First-principles data

zinc-blende ZnS (space group F-43m) by PET-MAD-S 1.6 (machine-learned potential) → unit-cell volume 156.6 Å³, number of formula units Z 4
Tb2Ni2Al (space group Cmmm) by r2SCAN → unit-cell volume (10 atoms) 191.9 Å³
MnSi2 (space group I4/mcm) by SevenNet-l3i5 (machine-learned potential) → unit-cell volume 150.4 Å³, number of formula units Z 4, volume per atom 12.53 Å³
CaPtAl4Ge2 (space group R-3m) by r2SCAN → unit-cell volume (hexagonal axes, Z = 3) 476.1 Å³
Ca3Mg3Ag2Au4 (space group Cm) by PET-OMat-S (machine-learned potential) → unit-cell volume (24 atoms) 539.9 Å³
cubic BaSnO3 by r2SCAN → unit-cell volume 70.51 Å³, number of formula units Z 1
TlGaPAs (space group Pmm2) by LDA → unit-cell volume (4 atoms) 97.09 Å³, volume per atom 24.27 Å³
Pt2SeBr2 (space group Immm) by r²SCAN+rVV10 → unit-cell volume 508.0 Å³, number of atoms in the cell 20
GeWO5 (space group P21/c) by r²SCAN+rVV10 → unit-cell volume (Z = 4) 289.5 Å³, volume per atom 10.34 Å³
Ca5B3O9F (space group Cm) by SevenNet-l3i5+D3(BJ) (machine-learned potential) → unit-cell volume (Z = 2) 455.4 Å³, volume per atom 12.65 Å³
Y2HfIr3 (space group P4/mmm) by PET-MAD-S 1.6 (machine-learned potential) → unit-cell volume (6 atoms) 115.2 Å³
FrWCl7 (space group P63/mmc) by r2SCAN → unit-cell volume 702.7 Å³, number of formula units Z 2
VMo2P3 (space group R32) by rMS-RPBEl → unit-cell volume (hexagonal axes) 251.9 Å³, number of formula units Z 3
SiSn (space group I-4) by SevenNet-l3i5 (machine-learned potential) → unit-cell volume 549.1 Å³, number of formula units Z 10, volume per atom 27.46 Å³
SnP2O7 (space group P-1) by r²SCAN+rVV10 → unit-cell volume (20 atoms) 264.0 Å³
RbSrInP2 (space group P-4m2) by PBEsol → unit-cell volume (Z = 1) 179.2 Å³, volume per atom 35.85 Å³